orthorhombic Ba$_2$Ti$_2$O$_5$ (Imma, no. 74) / r2SCAN+U / plasma frequency 0.76 eV / rms Fermi velocity 2.21 ×10⁵ m/s / resistivity times mean free path 205 ×10⁻¹⁶ Ω m² / lowest plasma frequency 0.36 eV / highest plasma frequency 0.92 eV / resistivity times mean free path along best axis 148 ×10⁻¹⁶ Ω m²
Ca3Ag2Zn (Cmmm) / DFT-r2SCAN / plasma frequency 5.82 eV / rms Fermi velocity 6.48 ×10⁵ m/s / resistivity times mean free path 10.5 ×10⁻¹⁶ Ω m² / lowest plasma frequency 5.60 eV / highest plasma frequency 6.08 eV / resistivity times mean free path along best axis 9.94 ×10⁻¹⁶ Ω m²